| Crystal | Symmetry | Theory | Result |
|---|---|---|---|
| BaRhNbO6 | C2 | DFT-r2SCAN | Ba 5p electron count per atom (filled states) 5.9; barycentre of the filled part of the Ba 5p band referenced to the valence band edge Ev -10.67 eV; Rh 4d electron count per atom (filled states) 6.7; barycentre of the filled part of the Rh 4d band referenced to the valence band edge Ev -4.01 eV; Nb 4d electron count per atom (filled states) 2.5; barycentre of the filled part of the Nb 4d band referenced to the valence band edge Ev -4.04 eV |
| LiBaPd2Ge2 | P-3m1 | DFT-r2SCAN | Ba 5p electron count per atom (filled states) 6.0; normalized first moment of the occupied Ba 5p projected density of states about EF -13.76 eV; Pd 4d electron count per atom (filled states) 9.3; normalized first moment of the occupied Pd 4d projected density of states about EF -3.50 eV; Ge 4s electron count per atom (filled states) 1.6; normalized first moment of the occupied Ge 4s projected density of states about EF -8.55 eV |
| La5RhZn4 | P4/mmm | DFT-r2SCAN | Zn 3d electron count per atom (filled states) 9.9; normalized first moment of the occupied Zn 3d projected density of states about EF -7.18 eV |
| ordered Ga1.5Al0.5Br3 | Cmc2_1 | r2SCAN+rVV10 | Ga 4s electron count per atom (filled states) 1.9; barycentre of the filled part of the Ga 4s band referenced to the valence band edge Ev -2.93 eV; Ga 4p electron count per atom (filled states) 0.9; Al 3p electron count per atom (filled states) 1.6; Br 4p electron count per atom (filled states) 5.3; barycentre of the filled part of the Br 4p band referenced to the valence band edge Ev -2.42 eV |
| Ba3Ga8Sn3 | C2/m | DFT-r2SCAN | Ba 5p electron count per atom (filled states) 5.9; normalized first moment of the occupied Ba 5p projected density of states about EF -13.88 eV; Ga 4s electron count per atom (filled states) 1.3; normalized first moment of the occupied Ga 4s projected density of states about EF -5.91 eV; Ga 4p electron count per atom (filled states) 2.1; normalized first moment of the occupied Ga 4p projected density of states about EF -3.22 eV |
| Pd5Au5Al2 | C2/m | DFT-r2SCAN | Pd 4d electron count per atom (filled states) 9.4; normalized first moment of the occupied Pd 4d projected density of states about EF -2.75 eV; Au 5d electron count per atom (filled states) 9.7; normalized first moment of the occupied Au 5d projected density of states about EF -4.58 eV; Al 3p electron count per atom (filled states) 2.2; normalized first moment of the occupied Al 3p projected density of states about EF -4.55 eV |
| RbSnS3 | P-1 | r2SCAN+rVV10 | Rb 4p electron count per atom (filled states) 6.0; barycentre of the filled part of the Rb 4p band referenced to the valence band edge Ev -10.24 eV; Sn 5s electron count per atom (filled states) 1.2; barycentre of the filled part of the Sn 5s band referenced to the valence band edge Ev -7.97 eV; Sn 5p electron count per atom (filled states) 2.0; S 3p electron count per atom (filled states) 4.7 |
| CoCm2(SO4)2(TeO3)2 | P-1 | r2SCAN+U | O 2p electron count per atom (filled states) 4.9; barycentre of the filled part of the O 2p band referenced to the valence band edge Ev -3.41 eV |
| Ti2Mn2Ir2GeSi | P-4m2 | DFT-r2SCAN | Ti 3d electron count per atom (filled states) 2.9; barycentre of the filled part of the Ti 3d band referenced to the valence band edge Ev -3.02 eV; Mn 3d electron count per atom (filled states) 6.2; barycentre of the filled part of the Mn 3d band referenced to the valence band edge Ev -1.50 eV; Ir 5d electron count per atom (filled states) 8.0; barycentre of the filled part of the Ir 5d band referenced to the valence band edge Ev -4.25 eV |
| CdV2O4 | I4_1/a | r2SCAN+U | Cd 4d electron count per atom (filled states) 9.9; barycentre of the filled part of the Cd 4d band referenced to the valence band edge Ev -8.15 eV; V 3d electron count per atom (filled states) 3.1; barycentre of the filled part of the V 3d band referenced to the valence band edge Ev -2.29 eV; O 2p electron count per atom (filled states) 5.1; barycentre of the filled part of the O 2p band referenced to the valence band edge Ev -4.25 eV |
| C17H15ClO2 | P2_1 | r2SCAN+rVV10 | Cl 3p electron count per atom (filled states) 5.1; barycentre of the filled part of the Cl 3p band referenced to the valence band edge Ev -3.66 eV |
| Y3RhPd2In3 | P-62m | DFT-r2SCAN | Y 4d electron count per atom (filled states) 2.0; normalized first moment of the occupied Y 4d projected density of states about EF -2.29 eV; Rh 4d electron count per atom (filled states) 8.5; normalized first moment of the occupied Rh 4d projected density of states about EF -2.21 eV; Pd 4d electron count per atom (filled states) 9.3; normalized first moment of the occupied Pd 4d projected density of states about EF -3.39 eV |